With hybrid DFT (HSE06), we obtain for triclinic W₃ZnK₄O₁₂ (P1̄) a total magnetic moment per formula unit of 0.00 μB.

With r2SCAN+rVV10, we obtain for monoclinic SbTeSe₄ (P2) a total spin moment of 0.00 μB per formula unit.

With r2SCAN+rVV10, we obtain for Co4Mn3Fe (Im-3m) (remark: another spin order may be lower) a total magnetic moment of 17.13 μB per formula unit.

Calculations on Li3CoO4 (Cmmm) with HISS (remark: not the ground state) yield a total magnetic moment of 2.0 μB/formula unit.

With WC, we obtain for MnCo4Ni3 (P-4m2) (remark: another spin order may be lower) a net moment per formula unit of 11.04 μB.

With DFT (r2SCAN), we obtain for hexagonal Co₂Fe₃Mn₃Zr₄ (P6̄m2) a magnetic moment per formula unit of 15.51 μB.

Calculations on hexagonal VRbBr₃ (P6₃/mmc) with DFT-PBEsol (remark: other calculations of this phase find no net moment) yield a total spin moment of 2.99 μB/formula unit.

With DFT (r2SCAN), we obtain for CoNiSi (Pmc21) a total magnetic moment per formula unit of 0.00 μB.

With DFT-PBEsol, we obtain for cubic Ga₄Ni₄Ru₃FeMn₄ (P4̄3m) (remark: another spin order may be lower) a net magnetic moment of 15.99 μB per formula unit.

Calculations on CsMnSb (P4/nmm) with DD-r2SCANH yield a total magnetic moment of 0.00 μB per formula unit.

Calculations on orthorhombic SbO₅As (P2₁2₁2₁) with r2SCAN+rVV10 yield a total magnetic moment per formula unit of 0.00 Bohr magnetons.

Calculations on pyrite-type OsO₂ with DFT (r2SCAN) yield a total spin moment per formula unit of 0.00 μB.

Calculations on tetragonal Fe₂CuO₂F₄ (P4₂nm) with r2SCAN+U yield a magnetic moment of 1.00 μB/formula unit.

Calculations on tetragonal Ga₃PtFe₂ (P4/mmm) with DFT (LDA) yield a magnetic moment of 0.00 μB/formula unit.

Calculations on orthorhombic PtYGe (Pnma) with DFT (r2SCAN) yield a net moment of 0.00 μB/formula unit.

With MS2, we obtain for red bronze KMo3O9 (C2/m) a net magnetic moment of 0.00 μB per formula unit.

Calculations on Ag2GeTeO6 (R3) with DFT (r2SCAN) yield a magnetic moment per formula unit of 0.00 μB.

With DFT (r2SCAN), we obtain for alpha-MgSO₄ a magnetic moment of 0.00 μB per formula unit.

Calculations on tetragonal InPd₂Np₂ (P4/mbm) with hybrid DFT (HSE06) (remark: not the ground state) yield a net magnetic moment of 8.26 μB/formula unit.

Calculations on orthorhombic CdAu₂Co₄Li (Pmmm) with DFT-PBE (remark: another spin order may be lower) yield a net magnetic moment of 6.56 μB/formula unit.

With PW91, we obtain for orthorhombic Ni₂Pt₂Co (Imm2) (remark: another spin order may be lower) a total magnetic moment of 3.79 μB/formula unit.

Calculations on GdYPt4Sn2 (P-6m2) with DFT (r2SCAN) yield a net magnetic moment of 0.00 μB per formula unit.

With DFT-PBE, we obtain for cubic PtYNa (F4̄3m) a total magnetic moment of 0.00 μB per formula unit.

Calculations on monoclinic PdCuF₄ (P2₁/c) with DFT (r2SCAN) yield a total magnetic moment per formula unit of 1.00 Bohr magnetons.

Calculations on Mn4CoPtNi4 (P4/m) with hybrid DFT (HSE06) (remark: not the ground state) yield a total magnetic moment of 20.39 μB per formula unit.

Calculations on TiMo3Co8 (P3m1) with DFT-PBEsol (remark: another spin order may be lower) yield a net moment per formula unit of 1.4 μB.

Calculations on tetragonal Ni₂CaSi₂ (P4/nmm) with DFT (r2SCAN) yield a total magnetic moment per formula unit of 0.00 Bohr magnetons.

With DFT (r2SCAN), we obtain for IrPd2Pt (P4mm) a net moment per formula unit of 0.8 μB.

Calculations on tetragonal VTiGe (P4/nmm) with DFT (r2SCAN) yield a magnetic moment of 0.00 μB per formula unit.

Calculations on TiTa2NbCo8 (R3m) with DFT-PBE (remark: another spin order may be lower) yield a magnetic moment of 2.03 μB/formula unit.

With PBE+U, we obtain for rhombohedral Fe₃BiLi₄O₈ (R3̄m) (remark: another spin order may be lower) a magnetic moment of 5.01 μB per formula unit.

Calculations on monoclinic Zr₂ON₂ (C2/m) with DFT (r2SCAN) yield a net moment of 0.00 μB/formula unit.